DFT results

Formula  Space group  Theory  Result
HfZr2N4  Pnma  DFT-r2SCAN  volume of the unit cell (Z = 4) 344.1 Å³
V5Ge  #65  DFT-PBEsol  volume of the unit cell 156.5 Å³; number of atoms in the cell 12; volume per atom 13.04 Å³
LaNi2Au3Sb4  #6  r2SCAN+rVV10  cell volume V 1666 Å³; number of formula units Z 8
MgGeO3  #155  DFT-PBEsol  volume of the unit cell (hexagonal axes) 290.8 Å³; number of atoms in the cell 30; volume per atom 9.692 Å³
C10H8Cl2AgI2N2  #2  HSE06+D3(BJ)  unit cell volume 338.0 Å³; number of atoms in the cell 25
Cu2PbPAs  #99  PET-OMat-S (machine-learned potential)  unit cell volume (Z = 1) 106.0 Å³
FePt2Ni  #47  HISS  unit cell volume 55.53 Å³; number of atoms in the cell 4
Al3Ga4N4P3  #44  DFT-r2SCAN  volume of the unit cell (28 atoms) 409.3 Å³
MgRh2In  #63  SevenNet-0 (machine-learned potential)  volume of the unit cell (Z = 4) 259.0 Å³; volume per atom 16.19 Å³
ordered Al0.125Ga0.875N  #156  DFT-PBE  unit cell volume (16 atoms) 185.9 Å³
La2GeP2O2  #115  DFT-PBE  unit cell volume 140.9 Å³; number of atoms in the cell 7
GaBiSe2Te  #156  DFT (LDA)  unit-cell volume 126.4 Å³; number of formula units Z 1
CaAuSi  #187  rSCAN  conventional cell volume (3 atoms) 64.09 Å³
MoWNi8  #10  DFT-r2SCAN  unit cell volume 118.4 Å³; number of formula units Z 1
SrAg2Al2  #129  PET-MAD-S 1.6 (machine-learned potential)  conventional cell volume 220.6 Å³; number of formula units Z 2; volume per atom 22.06 Å³
rock-salt HfN  -  DFT-PBE  unit cell volume 94.12 Å³; number of atoms in the cell 8
NiTe5  #10  HISS  unit cell volume (Z = 1) 169.5 Å³
NbNiSi  P4/nmm  r2SCAN+rVV10  volume of the unit cell (Z = 2) 80.37 Å³; volume per atom 13.39 Å³
Be2PdS3  #131  DFT-r2SCAN  cell volume V 190.8 Å³; number of formula units Z 2
Lu2Pt8GaSb  #160  MACE-MPA-0 (machine-learned potential)  unit cell volume (hexagonal axes, Z = 3) 657.6 Å³
Gd2YO2  #139  DFT-PBEsol  conventional cell volume 245.8 Å³; number of formula units Z 2
PtSi3  #164  DFT-r2SCAN  volume of the conventional unit cell (72 atoms) 1267 Å³
MgMnS2  #115  DFT (LDA)  conventional cell volume (Z = 1) 82.67 Å³; volume per atom 20.67 Å³
wurtzite CuCl  -  GFN1-xTB (tight binding)  volume of the conventional unit cell (Z = 2) 83.66 Å³; volume per atom 20.91 Å³
Pd8Sn2As  #123  DFT-r2SCAN  unit cell volume 177.5 Å³; number of formula units Z 1
Ba2InSbO6  Fm-3m  DFT-r2SCAN  volume of the unit cell (Z = 4) 570.8 Å³
Hg2Zn3Te3Se2  #8  PET-OMat-S (machine-learned potential)  volume of the conventional unit cell 599.8 Å³; number of atoms in the cell 20
Sc5Bi4Se  #139  DFT-r2SCAN  unit cell volume 516.8 Å³; number of formula units Z 2; volume per atom 25.84 Å³
wurtzite CdTe  #186  DFT-PBE  unit-cell volume 145.8 Å³; number of formula units Z 2
Mg2AgGaS4  #121  r2SCAN+rVV10+SOC  volume of the unit cell (16 atoms) 349.8 Å³
Fe2NiB  #82  PET-OMat-S (machine-learned potential)  conventional cell volume 306.0 Å³; number of formula units Z 8
rock-salt SnSe  #225  DFT (LDA)  cell volume V 211.0 Å³; number of atoms in the cell 8